First-principles data

RbNaMgP2O7 (Cmc21) by r²SCAN -> average electronic dielectric constant 2.18